Q: What does GGA-PBE give for Pb2MoWO8 [I-4]?
A: The unit-cell volume (24 atoms) is 378.1 Å³.